TM run on Heusler Au2MnIn finished: total spin moment per formula unit = 4.03 μB
r2SCAN meta-GGA run on Ni2Mg3Si (space group Fd-3m, #227) finished: total spin moment per formula unit = 0.00 μB
DFT (PBEsol) run on Tl2YSr (space group Fm-3m, #225) finished: total spin moment per formula unit = 0.00 μB
LAK run on PtCoFe (space group Imm2, #44) finished: total spin moment per formula unit = 5.39 μB
r2SCAN+rVV10 run on LiEuBr4 (space group I41/a) finished: total spin moment per formula unit = 6.0 μB
r2SCAN meta-GGA run on alpha-Na2S2 (space group P-62m) finished: total spin moment per formula unit = 0.00 μB
r2SCAN+rVV10 run on Mn2Te2S (space group R-3m, #166) finished: total spin moment per formula unit = 8.02 μB
r2SCAN meta-GGA run on Fe2P5O16 (space group P2/c, #13) finished: total spin moment per formula unit = 0.00 μB
HSE06 hybrid DFT run on TiCa2O4 (space group Pbam, #55) finished: total spin moment per formula unit = 0.00 μB
WC run on Ni8CoFe2Mn (space group Pmmm, #47) (remark: another spin order may be lower) finished: total spin moment per formula unit = 15.46 μB
r2SCAN meta-GGA run on CuNb4Ge (space group I422, #97) finished: total spin moment per formula unit = 0.00 μB
rev-vdW-DF2 run on rhombohedral antimony telluride (space group R-3m, #166) finished: total spin moment per formula unit = 0.00 μB